* hexagonal YNi5 (P6/mmm, hexagonal): DFT-PBEsol volume of the unit cell (Z = 1) 78.13 Å³, volume per atom 13.02 Å³
* rhombohedral HgTiO3 (R-3, rhombohedral): MACE-MPA-0 (machine-learned potential) volume of the unit cell (hexagonal axes, 30 atoms) 385.8 Å³, volume per atom 12.86 Å³
* triclinic C9H14GdN3O10 (P-1, triclinic): r2SCAN+rVV10 volume of the unit cell (Z = 2) 677.1 Å³, volume per atom 9.150 Å³
* Fe7Ni2 (P-31m): MACE-MPA-0 (machine-learned potential) volume of the unit cell 105.3 Å³, number of atoms in the cell 9
* rhombohedral ordered LiCa2Zn0.5Cd0.5 (R-3m, rhombohedral): DFT-PBEsol volume of the unit cell (hexagonal axes) 643.8 Å³, number of atoms in the cell 24, volume per atom 26.82 Å³
* W2Al2S7O (Imm2): DFT-PBEsol volume of the unit cell 417.7 Å³, number of formula units Z 2
* cubic ordered Sn0.5Si2.5N4 (F-43m, cubic): DFT-PBEsol volume of the unit cell (56 atoms) 508.3 Å³
* cubic Ag4Br3Cl (Pm-3m, cubic): DFT-PBEsol volume of the unit cell 177.6 Å³, number of formula units Z 1
* cubic CaO2 (Pa-3, cubic): DFT-r2SCAN volume of the unit cell 158.5 Å³, number of atoms in the cell 12
* monoclinic Zr4CN3 (C2/m, monoclinic): DFT-PBEsol volume of the unit cell 192.4 Å³, number of formula units Z 2
* tetragonal Hf2CN (I41/amd, tetragonal): WC volume of the unit cell 190.4 Å³, number of formula units Z 4, volume per atom 11.90 Å³
* trigonal AgCuF6 (P312, trigonal): DFT-r2SCAN volume of the unit cell (Z = 1) 94.78 Å³, volume per atom 11.85 Å³